Q: What does r2SCAN meta-GGA give for Pu2TcAu (space group P4/mmm)?
A: The n(Pu 6d) per atom summed over filled states is 2.4, the DOS-weighted average of E − EF over occupied Pu 6d states is -2.43 eV, the n(Pu 5f) per atom summed over filled states is 5.4, the DOS-weighted average of E − EF over occupied Pu 5f states is -1.00 eV, the n(Tc 4d) per atom summed over filled states is 5.9 and the DOS-weighted average of E − EF over occupied Tc 4d states is -2.05 eV.

Task: estimate the r2SCAN meta-GGA result for Ni6In2N (space group P4/mmm).
Answer: n(Ni 3d) per atom summed over filled states 8.8, DOS-weighted average of E − EF over occupied Ni 3d states -1.86 eV, n(In 5s) per atom summed over filled states 1.2, DOS-weighted average of E − EF over occupied In 5s states -6.95 eV, n(In 5p) per atom summed over filled states 2.4 and DOS-weighted average of E − EF over occupied In 5p states -4.00 eV

Q: What does r²SCAN+rVV10 give for thallium(I) trithiocarbonate (space group C2/c)?
A: The n(Tl 6s) per atom summed over filled states is 1.9, the occupied Tl 6s band center relative to the valence band maximum is -4.07 eV, the n(Tl 6p) per atom summed over filled states is 1.0, the n(C 2p) per atom summed over filled states is 3.1, the n(S 3p) per atom summed over filled states is 4.3 and the occupied S 3p band center relative to the valence band maximum is -2.57 eV.

Task: estimate the r²SCAN+rVV10 result for CsZnUSe3 (space group Cmcm).
Answer: n(Cs 5p) per atom summed over filled states 6.0, occupied Cs 5p band center relative to the valence band maximum -9.95 eV, n(Zn 3d) per atom summed over filled states 10, occupied Zn 3d band center relative to the valence band maximum -8.48 eV, n(U 6d) per atom summed over filled states 2.0 and n(U 5f) per atom summed over filled states 3.2